Simulation summary

Hf2Zr2C3 (space group C2/m) by r2SCAN -> net magnetic moment 0.00 μB per formula unit
SrLaAlTiO₆ (space group F4̄3m, #216) by r2SCAN -> net magnetic moment 0.00 μB per formula unit
Ni₅As (space group Cmmm, #65) by r2SCAN -> net magnetic moment 2.0 μB per formula unit
TiFe6Ga6 (space group C2/m) by r2SCAN -> net magnetic moment 13.30 μB per formula unit